Crystal & Space group & Functional & Electrons per atom (filled shells, Sn 5s) & Band centre from the Fermi level (filled shells, Sn 5s) [eV] & Electrons per atom (filled shells, Sn 5p) & Band centre from the Fermi level (filled shells, Sn 5p) [eV] \\
\hline
GaSn3Y4 & No. 25 & DFT (r2SCAN) & 1.3 & -7.72 & 3.0 & -2.50 \\